r²SCAN gives SnGe [Imm2] a unit-cell volume (12 atoms) of 346.1 Å³.

r²SCAN+rVV10 gives tetragonal HfZr₂Zn₃ [P4/mmm] a conventional cell volume (Z = 1) of 107.5 Å³.

MACE-MPA-0 (machine-learned potential) gives monoclinic ordered K₀.₅Rb₀.₅LiCdO₂ [Cm] a volume of the unit cell of 315.3 Å³ and a number of atoms in the cell of 20.

r²SCAN+rVV10 gives Ag4IBr3 [Pm-3m] a volume of the unit cell (8 atoms) of 197.8 Å³.

PET-OMAD-S (machine-learned potential) gives trigonal Ga₄Al₂As₃P₃ [P3m1] a unit-cell volume (Z = 1) of 257.5 Å³.

revTPSS predicts that Hf4Si2CP [P-3m1] has a cell volume (Z = 1) of 132.3 Å³ and a volume per atom of 16.54 Å³.

HSE06 gives orthorhombic mercury(II) tungstate [Cmcm] a cell volume (24 atoms) of 323.5 Å³.

PBEsol gives tetragonal NpCuPO [P4/nmm] a cell volume V (Z = 2) of 111.4 Å³.

r²SCAN predicts that PtRu2Ni [P-6m2] has a unit cell volume of 53.45 Å³, a number of formula units Z of 1 and a volume per atom of 13.36 Å³.

MACE-MPA-0 (machine-learned potential) predicts that orthorhombic Ag₅Sn [Cmmm] has a cell volume (Z = 2) of 227.7 Å³.

r²SCAN gives Cs2NiP2 [Cmcm] a unit cell volume of 602.8 Å³ and a number of formula units Z of 4.

PBEsol gives orthorhombic BaCaNb₂O₆ [Amm2] a unit cell volume of 262.9 Å³ and a number of formula units Z of 2.

r²SCAN gives monoclinic AuAl₅Si₄ [Pm] a cell volume V of 383.0 Å³ and a number of atoms in the cell of 20.

SevenNet-0 (machine-learned potential) predicts that tetragonal SrAg₂S₂ [I4₁/amd] has a unit cell volume (20 atoms) of 492.3 Å³.

r²SCAN+rVV10 gives orthorhombic GaSn₃As₅ [C222] a unit cell volume of 951.1 Å³ and a number of atoms in the cell of 36.

r²SCAN predicts that ZrTiNi2 [Amm2] has a unit cell volume of 120.8 Å³ and a number of atoms in the cell of 8.

r²SCAN gives hexagonal Pb₃Mn₂V₃O₁₂F [P6₃/m] a volume of the unit cell of 585.1 Å³, a number of formula units Z of 2 and a volume per atom of 13.93 Å³.

MEAM (force field) gives hcp iron [P6₃/mmc] a unit cell volume (2 atoms) of 23.52 Å³.

r²SCAN predicts that orthorhombic TiCo₅ [Cmmm] (remark: doubtful) has a volume of the unit cell of 137.0 Å³ and a number of atoms in the cell of 12.

PBEsol predicts that 4H-elemental silver has a unit cell volume of 66.63 Å³ and a number of atoms in the cell of 4.

r²SCAN gives Y6Fe14Co8Al [Fm-3m] a conventional cell volume (Z = 4) of 1762 Å³ and a volume per atom of 15.19 Å³.

PBE+D3(BJ) predicts that hexagonal MoReS₄ [P-6m2] has a conventional cell volume of 102.1 Å³ and a number of atoms in the cell of 6.

r²SCAN gives tetragonal V₂RhAl₂ [I4/mmm] a unit cell volume (10 atoms) of 137.0 Å³.

r²SCAN predicts that SrZn2Ga [Amm2] has a volume of the unit cell (16 atoms) of 348.3 Å³.

PBEsol predicts that NaLuS2 [R-3m] has a volume of the unit cell (hexagonal axes, Z = 3) of 253.7 Å³.

WC predicts that CuPt-ordered InGaSb₂ has a conventional cell volume (hexagonal axes) of 384.4 Å³, a number of formula units Z of 3 and a volume per atom of 32.03 Å³.

PBE predicts that rhombohedral Zr₆CN₃ [R3] has a cell volume V (hexagonal axes, 30 atoms) of 442.8 Å³ and a volume per atom of 14.76 Å³.

r²SCAN predicts that tetragonal W₃Mo₅ [P4/mmm] has a unit cell volume of 125.9 Å³ and a number of formula units Z of 1.

rev-vdW-DF2 gives trigonal ZrHfCl₆ [P-31m] a unit cell volume of 205.5 Å³ and a number of formula units Z of 1.

PBEsol gives tetragonal ordered LaTa₁.₅Nb₀.₅Ru₃ [I4mm] a volume of the conventional unit cell of 420.9 Å³ and a number of atoms in the cell of 24.

GFN1-xTB (tight binding) predicts that cubic ZnCu₇ [Fm-3m] has a unit cell volume of 459.6 Å³, a number of atoms in the cell of 32 and a volume per atom of 14.36 Å³.

PBEsol predicts that orthorhombic AcCoNi₄ [Cmmm] has a unit-cell volume of 171.6 Å³, a number of atoms in the cell of 12 and a volume per atom of 14.30 Å³.